Calculated properties

Ag1 Pd2 (I4/mmm) was studied in r²SCAN, where its magnetic moment equals 0.00 μB/formula unit. Within r²SCANh, MgHg8Zn7O16 (R-3m) is found to have a total magnetic moment of 0.00 μB/formula unit. Within r²SCAN, C1 Gd6 Mg23 (Fm-3m) is found to have a M_tot of 0.00 μB per formula unit. Cu1 O16 S2 Sb6 (P-1) was studied in r²SCAN+U+rVV10 (remark: the magnetic order is undecided), where its net magnetic moment per f.u. equals 1.0 μB. Ge3 Si1 (P-4m2) was studied in r²SCAN, where its total spin moment per formula unit equals 0.00 μB. KAg2AsO4 (I-42m) was studied in r²SCAN, where its total spin moment equals 0.00 μB/formula unit. B1 Ni6 Si2 (P-62m) was studied in GGA-PBE, where its magnetic moment per formula unit equals 0.00 μB. Within r²SCAN, F1 Na1 O4 Yb4 (I4/m) is found to have a magnetic moment per formula unit of 0.00 μB. Within HSE, Ba5Ce4ZrO15 (C2/m) is found to have a total magnetic moment per formula unit of 0.00 μB. Within r²SCAN+rVV10, GaHfF7 (Cmmm) is found to have a total spin moment of 0.00 μB/formula unit. Within r²SCAN+rVV10, Ni5 O8 (C2/m) (remark: not the ground state) is found to have a total magnetic moment of 4.00 μB/formula unit. Within r²SCAN+rVV10, Br6 Na2 Re1 (R-3) is found to have a total spin moment of 0.00 μB/formula unit. B4 Mn1 Nb2 Si1 V5 (Imm2) was studied in r²SCAN (remark: the magnetic order is undecided), where its total magnetic moment equals 0.00 μB/formula unit. D03 Fe3Al was studied in DFT-LDA, where its magnetic moment per formula unit equals 5.70 μB. Within r²SCANh, Ag2 Au1 Na3 S3 (Pnma) is found to have a total magnetic moment of 0.00 μB per formula unit. Within r²SCAN, Y2In2S (R-3m) is found to have a total spin moment of 0.00 μB per formula unit. Ca1 Se2 Sn1 (R-3m) was studied in r²SCAN+rVV10, where its magnetic moment equals 0.00 μB per formula unit. Within r²SCAN, Nb1 Si1 (Cmcm) is found to have a magnetic moment per formula unit of 0.00 μB. Within r²SCAN, Ba4RhPd (P21/c) is found to have a magnetic moment of 0.60 μB per formula unit. Zn2Fe3RhO8 (R-3m) was studied in r²SCAN+U, where its M_tot equals 0.00 μB per formula unit. Within r²SCAN, KCaH3 (Pm-3m) is found to have a net moment of 0.00 μB/formula unit. alpha-MnMoO4-type CrVO4 (C2/m) was studied in HSE, where its net magnetic moment equals 0.00 μB per formula unit. Within r²SCAN, Dy2 Nb3 Si4 (P2_1/c) (remark: 4f moments left out) is found to have a net magnetic moment of 0.00 μB per formula unit. Within N12, Fe5 Si1 (Cmmm) is found to have a magnetic moment of 8.72 μB/formula unit. Within DFT-LDA, Co2 Fe1 Ni1 (P4/mmm) is found to have a magnetic moment of 5.89 μB/formula unit. Within r²SCAN+U, Mg1 Mn1 O4 Sc1 (Imma) is found to have a net moment per formula unit of 0.00 μB. Within r²SCAN, Au1 Sc2 Zn1 (P4/mmm) is found to have a magnetic moment of 0.00 μB per formula unit. Within r²SCAN, I6 La1 Sb1 (P1) is found to have a total spin moment of 0.00 μB per formula unit. K2TlAlTe4 (I-42m) was studied in GGA-PBEsol, where its total spin moment per formula unit equals 0.00 μB. Within r²SCAN+rVV10, La1 P1 S1 (Pnma) is found to have a total magnetic moment per formula unit of 0.00 μB. Within r²SCAN, Hg1 O10 P2 V2 (Fdd2) (remark: another spin order may be lower) is found to have a magnetic moment of 2.00 μB per formula unit. Within r²SCAN+rVV10, Ag1 Cd2 In1 Se4 (I-42m) is found to have a net magnetic moment of 0.00 μB/formula unit.